| crystal | space group | system | functional | remark | result |
|---|---|---|---|---|---|
| CdInGaTe4 | I-4 | (100) surface plane | DFT (r2SCAN) | - | surface ionization energy 5.55 eV |
| Bi3Te | Pmm2 | - | r2SCAN+rVV10 | - | N(E_F) with SOC 0.57 per eV per atom |
| HfCuSiAs | P4/nmm | - | r2SCAN with spin–orbit coupling | The undoped crystal's own electrons and holes change the coefficient by 10 μV/K or more up to 10²¹ per cm³ at 300 K, up to 10²¹ at 600 K and up to 10²¹ at 900 K, and the second set's often at heavier doping and lower temperature too. Those values, of which some even have their sign reversed, hang on the overlap, and on giving electrons and holes the same relaxation time. r2SCAN can close a real gap | 300 K thermoelectric power (TEP) without doping -6 uV/K; 600 K thermoelectric power (TEP) without doping -14 uV/K; 900 K thermoelectric power (TEP) without doping -18 uV/K |
| In4AlP4Sb | Cm | - | r2SCAN+D3(BJ) | doubtful: it includes the strain energy of another functional's geometry | enthalpy of formation -0.33 eV/atom |
| SrMnZr2N4 | Cmcm | - | DFT (r2SCAN) | - | ħω_p 1.37 eV; RMS Fermi velocity 2.46 ×10⁵ m/s; bulk resistivity × electron mean free path 71.9 ×10⁻¹⁶ Ω m²; minimum unscreened plasma frequency 0.98 eV; ω_p,max 1.81 eV; ρ_0λ along the best axis 46.2 ×10⁻¹⁶ Ω m² |
| La3Ir8Sn | R3m | - | DFT (r2SCAN) | - | N(E_F) with SOC 0.83 per eV per atom |
| crystalline NbZn on amorphous HfSiO4 with 2 O/nm² between them | - | - | DFT (r2SCAN) | a learned potential made the glass | work function Φ of the detached electrode 4.572 eV; work of adhesion W_ad for rigid separation 2.115 J m-2 |
| K3Cd4F12 | Im-3 | - | DFT (r2SCAN) | - | principal component of the electric field gradient at the potassium site -1.83 ×10²¹ V/m²; quadrupole asymmetry parameter for potassium 0.65; K quadrupolar coupling magnitude 2.67 MHz; K NQR frequency ν_NQR (highest line) 1.42 MHz; principal component of the electric field gradient at the cadmium site 3.38 ×10²¹ V/m²; quadrupole asymmetry parameter for cadmium 0.00 |
| La3NbO7 | Pnma | (100) surface plane, half a plane of O termination above LaNb, half a plane of O, La4O6 and 4 O | DFT (r2SCAN) | - | direction-averaged surface stress (tensile positive) 0.7 N/m |
| Sr4As2S | I-42d | - | DFT (r2SCAN) | - | shear modulus μ 24 GPa; E-modulus 59 GPa |
| BaNbF6 | P-1 | - | DFT (r2SCAN) | - | elastic modulus c45 -3.8 GPa; elastic modulus c46 6.0 GPa; elastic modulus c56 -3.3 GPa |
| MgP2 | P4_32_12 | substitutional O impurity at the P site, 8b (0.2, 0.72, 0.44) | DD-RSH-CAM | - | (0/+) thermodynamic transition level above the valence band edge 1.36 eV; (0/+) thermodynamic transition level below the conduction band edge 1.06 eV; (-/0) thermodynamic transition level above the valence band edge 1.55 eV; (-/0) thermodynamic transition level below the conduction band edge 0.87 eV |